When the Hf-Cd compound HfCd in P4/nmm, No. 129 is calculated with r2SCAN, the intrinsic resistivity at 300 K is 17.3 μΩ-cm. We ran PBEsol on the magnesium copper aluminum germanide Mg3CuAl3Ge2 in P-62m, No. 189 and found that its intrinsic resistivity at 300 K is 17.4 μΩ-cm. When Ba3Mg2 in P-3m1 is calculated with r2SCAN, the intrinsic resistivity at 300 K is 111.5 μΩ-cm. We ran r2SCAN on V2GeC in P63/mmc, No. 194 and found that its intrinsic resistivity at 300 K is 29.0 μΩ-cm. When it is measured, the resistivity is 36 μΩ cm (300 K). When α-ThSi2-type LaGe2 in I41/amd, No. 141 is calculated with PBEsol, the intrinsic resistivity at 300 K is 36.2 μΩ-cm. In the lab, LaGe2 (phase not stated) shows a resistivity of 87 μΩ cm (298 K). When Ti3MoC3N in Amm2, No. 38 is calculated with PBEsol, the intrinsic resistivity at 300 K is 28.1 μΩ-cm. When the Ta-V-Mo compound Ta2VMo3 in P4/mmm, No. 123 (lattice parameters set to Ta2NbMo3 values) is calculated with PBEsol, the intrinsic resistivity at 300 K is 6.5 μΩ-cm. We ran r2SCAN on the Cu-Ga-Al compound CuGaAl2 in Cmcm, No. 63 and found that its intrinsic resistivity at 300 K is 13.3 μΩ-cm. We ran r2SCAN on the Ho-Rh-In compound HoRhIn5 in P4/mmm, No. 123 and found that its intrinsic resistivity at 300 K is 14.0 μΩ-cm. We ran r2SCAN on the lanthanum platinum nickel silicide LaPtNiSi in R3m, No. 160 (lattice parameters set to LaPtNiAl values) and found that its intrinsic resistivity at 300 K is 18.5 μΩ-cm. When the Zr-Ta-Al compound ZrTaAl4 in F-43m, No. 216 is calculated with PBEsol, the intrinsic resistivity at 300 K is 21.3 μΩ-cm. When the Ir-Ag-Cu compound IrAgCu6 in P4/mmm, No. 123 is calculated with r2SCAN, the intrinsic resistivity at 300 K is 7.3 μΩ-cm.